crystal & symmetry & case & functional & remark & result \\
\hline
SrAu2Si2 & I4/mmm & - & DFT-r2SCAN & - & SC transition temperature (mu star = 0.10) 1.2 K; SC transition temperature (mu star = 0.16) 0.32 K \\
barium palladium phosphide (BaPd4P2) & Cmmm & - & DFT-r2SCAN & - & Ba 5d projected DOS at the Fermi level (states/eV per Ba atom) 0.36; Pd 4d projected DOS at the Fermi level (states/eV per Pd atom) 0.51; P 3p projected DOS at the Fermi level (states/eV per P atom) 0.72 \\
PtCuZn3 intermetallic & C2/c & - & DFT-r2SCAN & - & bulk modulus B0 149 GPa \\
magnesium cadmium selenide (Mg2CdSe3) & Cc & H_i center & r2SCAN+rVV10, against HSE06's band edges & - & deepest defect energy level (above the VBM or below the CBM, whichever is closer) 1.09 eV; donor level below the CBM 1.09 eV; energy of the defect's acceptor level (E_VBM = 0) 1.79 eV; formation energy of H_i⁺ at the VBM 0.32 eV \\
Na5Mg3SbN & P4mm & - & DFT-r2SCAN & - & cell volume per atom 28.1 A^3/atom \\
tetragonal YOCl & P4/nmm & at 300 K & DFT-r2SCAN & - & single-grain lattice thermal conductivity κl (a axis, 100 nm grain) 5.9 W/(m K); lattice thermal conductivity along the b axis within a single 100 nm grain 5.9 W/(m K); phonon thermal conductivity in the c direction inside one 100 nm grain 1.4 W/(m K) \\
lanthanum iridium gold arsenide (La2Ir3AuAs4) & P-4m2 & - & DFT-r2SCAN & - & La 5d projected DOS at the Fermi level (states/eV per La atom) 0.39; La 4f projected DOS at the Fermi level (states/eV per La atom) 0.11; Ir 5d projected DOS at the Fermi level (states/eV per Ir atom) 0.65; Au 5d projected DOS at the Fermi level (states/eV per Au atom) 0.16; As 4s projected DOS at the Fermi level (states/eV per As atom) 0.054; As 4p projected DOS at the Fermi level (states/eV per As atom) 0.27 \\
TaNb5C3Te6 & Cm & - & rVV10 & - & theoretical bandgap energy 0.00 eV \\
SrAg2Sn2 intermetallic & I4/mmm & - & r2SCAN+rVV10 & - & formation energy -0.39 eV/atom \\
Ta4AlC3(0001)/GdGaO3(110) interface & - & - & r2SCAN+rVV10 & this method failed a lab check: work of separation & work of separation per unit area 2.59 J/m^2 \\
cobalt plutonium bromide (CoPuBr6) & C2/m & - & r2SCAN+U+rVV10 & - & electron effective mass m* 35.00 mₑ \\
wurtzite cadmium telluride & P63mc & free carriers (electrons) & HSE06 with spin–orbit coupling & - & 900 K Seebeck coefficient when doped to 1e+18 carriers per cubic centimeter -351 μV/K; 900 K Seebeck coefficient when doped to 1e+19 carriers per cubic centimeter -170 μV/K \\
CrB-type ScGa & - & - & DFT-r2SCAN & - & shortest Ga–Ga distance 2.53 Å; dNN(Sc–Ga) 2.86 Å \\
orthorhombic dinickel germanide & - & V_Ni^{0} center, Ni-rich chemical potential, lattice site 4c, frac. coords. [0.17, 0.25, 0.56] & DFT-r2SCAN & - & E_form 0.49 eV \\
Ti2Pd on GaAs(110) & - & - & r2SCAN with HSE06 band edges & this method failed its lab check & electron Schottky barrier 0.38 eV; hole Schottky barrier 0.85 eV \\
TlH2SCl & Pmma & - & r2SCAN+rVV10 & - & in-plane electron mass 0.29 mₑ; n-type DOS effective mass 0.41 mₑ; effective DOS Nc (T = 300 K) 6.6e+18 per cm³; energy distance from the lowest conduction band to the next 0.37 eV; hole effective mass 0.56 mₑ; effective mass of holes within the layers 0.41 mₑ \\